First-principles data

## SnSbSe4 (C2/m), 121Sb Mössbauer spectrum
r²SCAN+rVV10 results
Sb Mössbauer isomer shift with respect to InSb: -3.51 mm/s
quadrupolar coupling constant at the Sb nucleus: -0.75 mm/s
principal component of the electric field gradient at the antimony site: 1.72 ×10²¹ V/m²
η of the EFG at Sb: 0.32

## La₂Rh₄Sn₃Sb (P4̄m2, #115), Sb-121 Moessbauer spectrometry
DFT (r2SCAN) results
Sb Mössbauer isomer shift with respect to InSb: 1.86 mm/s
quadrupolar coupling constant at the Sb nucleus: 5.78 mm/s
principal component of the electric field gradient at the antimony site: -13.2 ×10²¹ V/m²
η of the EFG at Sb: 0.00

## Ba6SbI5 (C2/m), 121Sb Mössbauer spectrum
r²SCAN+rVV10 results
Sb Mössbauer isomer shift with respect to InSb: 1.10 mm/s
quadrupolar coupling constant at the Sb nucleus: -0.24 mm/s
principal component of the electric field gradient at the antimony site: 0.56 ×10²¹ V/m²
η of the EFG at Sb: 0.35

## Bi₂SbS₄I (C2/m, #12), Sb-121 Moessbauer spectrometry
r²SCAN+rVV10 results
Sb Mössbauer isomer shift with respect to InSb: -8.64 mm/s
quadrupolar coupling constant at the Sb nucleus: 1.96 mm/s
principal component of the electric field gradient at the antimony site: -4.46 ×10²¹ V/m²
η of the EFG at Sb: 0.39

## Fe₂Sb (I4/mmm, #139), Sb-121 Moessbauer spectrometry
DFT (r2SCAN) results
Sb Mössbauer isomer shift with respect to InSb: 0.73 mm/s
quadrupolar coupling constant at the Sb nucleus: 4.28 mm/s
principal component of the electric field gradient at the antimony site: -9.75 ×10²¹ V/m²
η of the EFG at Sb: 0.00

## Rb₃GdSb₂O₆ (P3̄m1, #164), Sb-121 Moessbauer spectrometry
DFT (r2SCAN) results
Sb Mössbauer isomer shift with respect to InSb: 0.61 mm/s
quadrupolar coupling constant at the Sb nucleus: 13.29 mm/s
principal component of the electric field gradient at the antimony site: -30.3 ×10²¹ V/m²
η of the EFG at Sb: 0.00

## Pt₂RhSb (P4/mmm, #123), Sb-121 Moessbauer spectrometry
DFT (r2SCAN) results
Sb Mössbauer isomer shift with respect to InSb: 1.25 mm/s
quadrupolar coupling constant at the Sb nucleus: -3.45 mm/s
principal component of the electric field gradient at the antimony site: 7.88 ×10²¹ V/m²
η of the EFG at Sb: 0.00

## Cs₃SbS₃ (P2₁3, #198), Sb-121 Moessbauer spectrometry
r²SCAN+rVV10 results
Sb Mössbauer isomer shift with respect to InSb: -1.86 mm/s
quadrupolar coupling constant at the Sb nucleus: 11.52 mm/s
principal component of the electric field gradient at the antimony site: -26.3 ×10²¹ V/m²
η of the EFG at Sb: 0.00

## HfZr₂Sb₂ (P4/mbm, #127), Sb-121 Moessbauer spectrometry
DFT (r2SCAN) results
Sb Mössbauer isomer shift with respect to InSb: 2.01 mm/s
quadrupolar coupling constant at the Sb nucleus: -2.75 mm/s
principal component of the electric field gradient at the antimony site: 6.27 ×10²¹ V/m²
η of the EFG at Sb: 0.31

## Ca2Pd5Sb2 (P4/mmm), 121Sb Mössbauer spectrum
DFT (r2SCAN) results
Sb Mössbauer isomer shift with respect to InSb: 1.60 mm/s
quadrupolar coupling constant at the Sb nucleus: -8.56 mm/s
principal component of the electric field gradient at the antimony site: 19.5 ×10²¹ V/m²
η of the EFG at Sb: 0.00

## Hf₅Ge₂Sb₂ (Cmce, #64), Sb-121 Moessbauer spectrometry
DFT (r2SCAN) results
Sb Mössbauer isomer shift with respect to InSb: 1.91 mm/s
quadrupolar coupling constant at the Sb nucleus: -2.99 mm/s
principal component of the electric field gradient at the antimony site: 6.81 ×10²¹ V/m²
η of the EFG at Sb: 0.41

## Sc₄RuSb (P2₁/m, #11), Sb-121 Moessbauer spectrometry
DFT (r2SCAN) results
Sb Mössbauer isomer shift with respect to InSb: 1.75 mm/s
quadrupolar coupling constant at the Sb nucleus: -5.61 mm/s
principal component of the electric field gradient at the antimony site: 12.8 ×10²¹ V/m²
η of the EFG at Sb: 0.42